Computed values

## Rb4Mg3H10 (Cmce, #64), T/K = 300
r2SCAN results
phonon thermal conductivity: 1.7 W/m-K
lattice thermal conductivity without isotope scattering: 1.8 W/m-K
lattice thermal conductivity at a grain size of 100 nm: 1.3 W/m-K
thermal diffusivity of the lattice: 1.2 mm²/s
constant-volume heat capacity: 1.48 MJ/(m³ K)
C_v-weighted anharmonic phonon linewidth as % of frequency: 3.8

## La3CuGeSe7 (P63, #173), T/K = 600
r2SCAN+rVV10 results
phonon thermal conductivity along the a axis: 0.91 W/m-K
lattice thermal conductivity along the b axis: 0.91 W/m-K
lattice thermal conductivity κ_l in the c direction: 1.1 W/m-K

## SmCrTeO6 (P-31c, #163), T/K = 300
r2SCAN+U results
phonon thermal conductivity along the a axis: 9.6 W/m-K
lattice thermal conductivity along the b axis: 9.6 W/m-K
lattice thermal conductivity κ_l in the c direction: 8.0 W/m-K

## K3ScP2 (Ibam, #72), T/K = 300
r2SCAN+rVV10 results
phonon thermal conductivity: 1.4 W/m-K
lattice thermal conductivity without isotope scattering: 1.4 W/m-K
lattice thermal conductivity at a grain size of 100 nm: 1.1 W/m-K
thermal diffusivity of the lattice: 1.1 mm²/s
constant-volume heat capacity: 1.25 MJ/(m³ K)
C_v-weighted anharmonic phonon linewidth as % of frequency: 3.4

## La6MnGe2S14 (P3), at 300 K
r2SCAN results
phonon thermal conductivity: 1.9 W/m-K
lattice thermal conductivity without isotope scattering: 1.9 W/m-K
lattice thermal conductivity at a grain size of 100 nm: 1.2 W/m-K
thermal diffusivity of the lattice: 1.2 mm²/s
constant-volume heat capacity: 1.60 MJ/(m³ K)
C_v-weighted anharmonic phonon linewidth as % of frequency: 2.4

## magnesium metaphosphate (C2/c, #15), T/K = 300
r2SCAN results
phonon thermal conductivity along the a axis: 2.0 W/m-K
lattice thermal conductivity along the b axis: 2.1 W/m-K
lattice thermal conductivity κ_l in the c direction: 2.0 W/m-K

## lanthanum monosilicate (C2/c, #15), T/K = 300
r2SCAN results
phonon thermal conductivity along the a axis: 1.9 W/m-K
lattice thermal conductivity along the b axis: 1.2 W/m-K
lattice thermal conductivity κ_l in the c direction: 1.7 W/m-K

## CdAlAsSe (R3m), at 300 K
r2SCAN+rVV10 results
phonon thermal conductivity: 11 W/m-K
lattice thermal conductivity without isotope scattering: 11 W/m-K
lattice thermal conductivity at a grain size of 100 nm: 6.2 W/m-K
thermal diffusivity of the lattice: 7.4 mm²/s
constant-volume heat capacity: 1.52 MJ/(m³ K)
C_v-weighted anharmonic phonon linewidth as % of frequency: 0.92

## DySBr (Pmmn), at 300 K
r2SCAN+rVV10 results
phonon thermal conductivity along the a axis: 5.1 W/m-K
lattice thermal conductivity along the b axis: 4.5 W/m-K
lattice thermal conductivity κ_l in the c direction: 0.55 W/m-K

## chalcopyrite BeGeAs2, T/K = 300
r2SCAN results
phonon thermal conductivity along the a axis: 46 W/m-K
lattice thermal conductivity along the b axis: 46 W/m-K
lattice thermal conductivity κ_l in the c direction: 45 W/m-K

## high-pressure clinoenstatite (magnesium metasilicate) (C2/c, #15), T/K = 600
r2SCAN results
phonon thermal conductivity along the a axis: 5.1 W/m-K
lattice thermal conductivity along the b axis: 4.7 W/m-K
lattice thermal conductivity κ_l in the c direction: 8.4 W/m-K

## BaSr2Mn2Si4O14 (C2), at 600 K
r2SCAN+U results
phonon thermal conductivity along the a axis: 1.8 W/m-K
lattice thermal conductivity along the b axis: 1.9 W/m-K
lattice thermal conductivity κ_l in the c direction: 2.1 W/m-K

## ordered NiGe0.75Si0.25 (P21/m, #11), T/K = 600
r2SCAN results
remark: metallic, and in good metals electrons carry most of the heat; by PBEsol, their part is 69 W/(m K) at 300 K; the lattice part leaves out scattering by electrons, so may be too high
phonon thermal conductivity along the a axis: 3.6 W/m-K
lattice thermal conductivity along the b axis: 3.0 W/m-K
lattice thermal conductivity κ_l in the c direction: 2.9 W/m-K

## Bi7O5F11 (C2, #5), T/K = 300
r2SCAN results
phonon thermal conductivity: 1.2 W/m-K
lattice thermal conductivity without isotope scattering: 1.2 W/m-K
lattice thermal conductivity at a grain size of 100 nm: 1.1 W/m-K
thermal diffusivity of the lattice: 0.49 mm²/s
constant-volume heat capacity: 2.46 MJ/(m³ K)
C_v-weighted anharmonic phonon linewidth as % of frequency: 7.0

## BaCdP2O7 (P-1), at 300 K
r2SCAN results
phonon thermal conductivity along the a axis: 1.4 W/m-K
lattice thermal conductivity along the b axis: 0.97 W/m-K
lattice thermal conductivity κ_l in the c direction: 1.1 W/m-K

## FeTiSbO6 (P42nm, #102), T/K = 300
r2SCAN+U results
phonon thermal conductivity: 14 W/m-K
lattice thermal conductivity without isotope scattering: 14 W/m-K
lattice thermal conductivity at a grain size of 100 nm: 8.5 W/m-K
thermal diffusivity of the lattice: 5.0 mm²/s
constant-volume heat capacity: 2.80 MJ/(m³ K)
C_v-weighted anharmonic phonon linewidth as % of frequency: 1.7